formula	space group	system	method	result
trigonal intermetallic Mg7Zr2	P-31m	-	r2SCAN meta-GGA	energy above hull 73 meV/atom; cohesive energy 2.53 eV/atom; states at Fermi level 0.47 per eV per atom; unenhanced Sommerfeld coefficient 9.90 mJ/(mol K²); density 2.86 g/cm³
monoclinic potassium yttrium protactinium selenide (K2YPaSe4)	P2/m	-	r2SCAN+rVV10	energy above hull 32 meV/atom; cohesive energy 4.77 eV/atom; states at Fermi level 0.39 per eV per atom; unenhanced Sommerfeld coefficient 7.44 mJ/(mol K²); density 5.11 g/cm³; formation energy with spin-orbit coupling -1.786 eV/atom
tetragonal intermetallic YSc2Mg	P4/mmm	-	r2SCAN meta-GGA	energy above hull 68 meV/atom; cohesive energy 3.46 eV/atom; states at Fermi level 0.80 per eV per atom; unenhanced Sommerfeld coefficient 7.60 mJ/(mol K²); density 3.20 g/cm³
tetragonal zirconium nickel silicide (ZrNi2Si2)	I4/mmm	(001)-plane biaxial strain: +1.2%	PBEsol+DMFT	electronic heat capacity coefficient γ 6.280 mJ/(mol K²)
TiIrGe	P-6m2	-0.75% uniaxial strain along [0001]	PBEsol+DMFT	electronic heat capacity coefficient γ 5.130 mJ/(mol K²)
tetragonal intermetallic Ti5Ru4Pd	P4/mmm	-	r2SCAN meta-GGA	energy above hull 30 meV/atom; cohesive energy 6.02 eV/atom; states at Fermi level 0.72 per eV per atom; unenhanced Sommerfeld coefficient 17.0 mJ/(mol K²); density 8.51 g/cm³
monoclinic vanadium tin platinum sulfide (VSn2PtS8)	P2/m	[100] axis strained uniaxially by -2.4%	PBEsol+DMFT	electronic heat capacity coefficient γ 25.49 mJ/(mol K²)
RhHf2N2	I4/mmm	-	r2SCAN meta-GGA	energy above hull 0.0 meV/atom; cohesive energy 7.19 eV/atom; states at Fermi level 0.26 per eV per atom; unenhanced Sommerfeld coefficient 3.05 mJ/(mol K²); density 13.21 g/cm³; formation energy with spin-orbit coupling -1.633 eV/atom
hexagonal intermetallic LaRhAl	P-62m	-	r2SCAN meta-GGA	energy above hull 38 meV/atom; cohesive energy 5.15 eV/atom; states at Fermi level 0.84 per eV per atom; unenhanced Sommerfeld coefficient 5.91 mJ/(mol K²); density 7.10 g/cm³
orthorhombic intermetallic TiRhZn2	Pmmn	-	r2SCAN meta-GGA	energy above hull 32 meV/atom; cohesive energy 3.78 eV/atom; states at Fermi level 0.45 per eV per atom; unenhanced Sommerfeld coefficient 4.28 mJ/(mol K²); density 8.27 g/cm³
monoclinic niobium nickel silicide (Nb3NiSi3)	C2/m	-	ab initio molecular dynamics (r2SCAN, at a learned potential's melting point)	heat of fusion by ab initio dynamics 270.9 kJ/mol; change of volume on melting 6.3 %; volume of the crystal at the calculated melting point, by ab initio dynamics 15.39 Å³ per atom; density of the melt at the calculated melting point, by ab initio dynamics 6.11 g/cm³; mean diffusion coefficient of the melt's atoms at the calculated melting point, by ab initio dynamics 1.7 10⁻⁵ cm²/s; density of states at the Fermi level of the melt at the calculated melting point, by ab initio dynamics 0.65 per eV and atom
tetragonal intermetallic Pd3Zn	I4/mmm	-	r2SCAN meta-GGA	energy above hull 24 meV/atom; cohesive energy 3.78 eV/atom; states at Fermi level 0.56 per eV per atom; unenhanced Sommerfeld coefficient 5.32 mJ/(mol K²); density 10.99 g/cm³